Simulation summary

At the r2SCAN+U level, orthorhombic TaVO4 in Pmm2 (remark: the magnetic order is undecided) shows a total spin moment of 0.33 μB/formula unit.